DFT results

Formula & Space group & Theory & Result \\
\hline
PdMg & No. 166 & DFT-PBE & cell volume V (hexagonal axes) 103.3 Å³; number of formula units Z 3 \\
Si2(CN2)N2 & No. 41 & HSEsol & cell volume V 366.5 Å³; number of formula units Z 4 \\
Sc2Ge2Te7 & No. 12 & DFT-r2SCAN & cell volume V 770.2 Å³; number of formula units Z 2; volume per atom 35.01 Å³ \\
zinc-blende GaAs & F-43m & PBE+D3(BJ) & cell volume V (Z = 4) 185.4 Å³ \\